We ran DD-RSH-CAM on Si on the Zn site in ZnInGaO4 in R3m (remark: further charges may be stable) and found that its transition level above valence band (+2/+1) is 4.36 eV, its transition level below conduction band (+2/+1) is 0.11 eV, its transition level above valence band (+1/0) is 4.44 eV and its transition level below conduction band (+1/0) is 0.03 eV.
We ran hybrid DFT (HSE06) on antisite Ca on the Ni sublattice in Ca4NiO6 in R-3c (remark: further charges may be stable) and found that its transition level above valence band (0/-1) is 0.70 eV, its transition level below conduction band (0/-1) is 2.34 eV, its transition level above valence band (-1/-2) is 1.20 eV and its transition level below conduction band (-1/-2) is 1.84 eV.
When Cr on the Bi site in rhombohedral Bi2Te3 is calculated with r2SCAN+rVV10 with HSE06 band edges, the transition level above valence band (0/-1) is 0.84 eV and the transition level below conduction band (0/-1) is 0.02 eV.
When N on the O site adjacent to a vacancy on the Ga sublattice in monoclinic Ga2O3 is calculated with hybrid DFT (HSE06) (remark: N_O–v_Ga can rearrange into a lower defect), the transition level above valence band (+4/+3) is 1.73 eV and the transition level below conduction band (+4/+3) is 2.45 eV.
When Fe on Zr's site in ZrO2 in P42/nmc is calculated with r2SCAN with HSE06 band edges (remark: further charges may be stable), the transition level above valence band (-1/-2) is 3.83 eV, the transition level below conduction band (-1/-2) is 1.88 eV, the transition level above valence band (-2/-4) is 5.71 eV and the transition level below conduction band (-2/-4) is 0.00 eV.
When C on the O site in Zn3O(SO4)2 in P21/m (reduced coordinates (0.63, 0.25, 0.26), position 2e) is calculated with DD-RSH-CAM, the transition level above valence band (-1/-2) is 6.39 eV and the transition level below conduction band (-1/-2) is 1.96 eV.
We ran hybrid DFT (HSE06) on Sn on the Si site in SiO glass (atomic ratio Si:O = 33.3:66.7) (site average) (remark: this method failed its lab check; a learned potential made the glass; HSE06 spreads holes too much in silica) and found that its transition level above valence band (+1/0) is 0.07 eV, its transition level below conduction band (+1/0) is 7.43 eV, its transition level above valence band (0/-1) is 5.56 eV, its transition level below conduction band (0/-1) is 1.93 eV, its transition level above valence band (-1/-2) is 5.87 eV and its transition level below conduction band (-1/-2) is 1.62 eV.
We ran hybrid DFT (HSE06) on Ba on the Cs site in CsRb2CdH5 in I4/mcm and found that its transition level above valence band (+1/0) is 3.49 eV and its transition level below conduction band (+1/0) is 0.30 eV.
We ran hybrid DFT (HSE06) on Ce on the Mg site in MgMoO4·H2O in P-1 and found that its transition level above valence band (+2/+1) is 2.00 eV, its transition level below conduction band (+2/+1) is 3.69 eV, its transition level above valence band (+1/0) is 4.83 eV, its transition level below conduction band (+1/0) is 0.86 eV, its transition level above valence band (0/-1) is 4.92 eV and its transition level below conduction band (0/-1) is 0.77 eV.
When N on O's site in C10H10Na2O8S2 in P21/c (site 4e at 0.18 0.61 0.84) is calculated with hybrid DFT (HSE06), the transition level above valence band (+1/0) is 0.81 eV, the transition level below conduction band (+1/0) is 2.93 eV, the transition level above valence band (0/-1) is 2.40 eV and the transition level below conduction band (0/-1) is 1.34 eV.
When Mg on Al's site in GaAl3P4 in P-43m is calculated with hybrid DFT (HSE06) (remark: further charges may be stable), the transition level above valence band (0/-1) is 0.12 eV and the transition level below conduction band (0/-1) is 2.19 eV.
When interstitial H in TlHCO2 in Pnna is calculated with hybrid DFT (HSE06), the transition level above valence band (+1/-1) is 2.71 eV and the transition level below conduction band (+1/-1) is 1.70 eV.
We ran hybrid DFT (HSE06) on a H interstitial defect in ordered Cd0.5Zn0.5Se in R3m and found that its transition level above valence band (+1/-1) is 1.49 eV and its transition level below conduction band (+1/-1) is 0.24 eV.
When a Li interstitial defect in Al2O3 in Pna21 is calculated with hybrid DFT (HSE06), the transition level above valence band (+1/0) is 6.96 eV and the transition level below conduction band (+1/0) is 0.04 eV.
When a H interstitial defect in ordered Ge0.25Si0.75O2 in P3221 is calculated with DD-RSH-CAM, the transition level above valence band (+1/-1) is 6.69 eV and the transition level below conduction band (+1/-1) is 3.27 eV.
When N on the Te site in monoclinic GaTe in C2/m (Wyckoff position 4i (0.34, 0, 0.32)) is calculated with r2SCAN+rVV10 with HSE06 band edges, the transition level above valence band (0/-1) is 0.12 eV and the transition level below conduction band (0/-1) is 1.56 eV.